Simulation summary

We ran MACE-MPA-0 (machine-learned potential) on rhombohedral Sr3Sb2O8 (R-3m) and found that its unit cell volume (hexagonal axes) is 638.8 Å³, its number of formula units Z is 3 and its volume per atom is 16.38 Å³.
When trigonal SrCa2H6 (P-3m1) is calculated with HSE06+D3, the unit cell volume (Z = 1) is 123.6 Å³ and the volume per atom is 13.73 Å³.
When LiGaSe2 (P-4m2) is calculated with r2SCAN+rVV10, the unit cell volume (4 atoms) is 90.68 Å³ and the volume per atom is 22.67 Å³.
We ran DFT (r2SCAN) on rhombohedral CaCN2 (calcium cyanamide) (R-3m) and found that its unit cell volume (hexagonal axes) is 173.8 Å³, its number of formula units Z is 3 and its volume per atom is 14.48 Å³.
We ran DFT (LDA) on Pb4SSe2Te (F222) and found that its unit cell volume (32 atoms) is 908.1 Å³.
When tetragonal ZrGeTe (P4/nmm) is calculated with DFT (LDA), the unit cell volume is 123.6 Å³ and the number of atoms in the cell is 6.
We ran r2SCAN+rVV10 on monoclinic AgVCl6 (C2/c) and found that its unit cell volume is 772.5 Å³, its number of formula units Z is 4 and its volume per atom is 24.14 Å³.
When monoclinic Ba20Ga5Ir7O44 (Pm) is calculated with DFT (r2SCAN), the unit cell volume (Z = 1) is 1221 Å³ and the volume per atom is 16.06 Å³.
When rhombohedral LuOCl (lutetium oxychloride) (R-3m) is calculated with optB86b-vdW, the unit cell volume (hexagonal axes, Z = 6) is 329.2 Å³.
When monoclinic Ba2BiNpO6 (C2/m) is calculated with DFT (r2SCAN), the unit cell volume is 340.6 Å³ and the number of atoms in the cell is 20.
When hexagonal close-packed zinc is calculated with PET-MAD-S 1.6 (machine-learned potential) (remark: doubtful: it relaxed to a cell whose proportions differ from the given one's by over 8%), the unit cell volume is 30.33 Å³ and the number of atoms in the cell is 2.
We ran hybrid DFT (HSE06) on trigonal Sc2TeO6 (scandium tellurate) (P321) and found that its unit cell volume (Z = 3) is 318.3 Å³.
When orthorhombic VPdAu (Pmmn) is calculated with DFT (r2SCAN), the unit cell volume is 92.94 Å³ and the number of formula units Z is 2.
When monoclinic GeSiB5 (C2) is calculated with DFT-PBEsol, the unit cell volume is 298.8 Å³ and the number of formula units Z is 4.
When AlB2-type erbium disilicide is calculated with DFT-PBEsol, the unit cell volume is 54.24 Å³ and the number of formula units Z is 1.
We ran DFT (r2SCAN) on MoFe3Al6Si2 (R-3m) and found that its unit cell volume (hexagonal axes, Z = 6) is 991.4 Å³.
When face-centered cubic platinum is calculated with DFT-PBE, the unit cell volume (4 atoms) is 62.48 Å³.
We ran SevenNet-l3i5 (machine-learned potential) on rhombohedral Cs2WBr3I3 (R3m) and found that its unit cell volume (hexagonal axes) is 1123 Å³ and its number of formula units Z is 3.
When orthorhombic AuSb (Cmcm) is calculated with hybrid DFT (HSE06) (remark: doubtful: it relaxed to a cell whose proportions differ from the given one's by over 8%), the unit cell volume (Z = 4) is 204.0 Å³.
When orthorhombic Sr2FeInO5 (Pnma) is calculated with r2SCAN+U, the unit cell volume is 531.4 Å³ and the number of atoms in the cell is 36.
We ran MACE-MPA-0 (machine-learned potential) on tetragonal Rh5Pd4 (I4/mmm) and found that its unit cell volume (Z = 2) is 263.9 Å³.
We ran SevenNet-l3i5 (machine-learned potential) on tetragonal LuTe2 (P4/nmm) and found that its unit cell volume (Z = 2) is 169.4 Å³ and its volume per atom is 28.23 Å³.
We ran hybrid DFT (HSE06) on Ni5Al (Cmmm) (remark: doubtful) and found that its unit cell volume (Z = 2) is 134.9 Å³.
We ran DFT (r2SCAN) on orthorhombic Au3Cu4 (Fmmm) and found that its unit cell volume is 394.8 Å³ and its number of atoms in the cell is 28.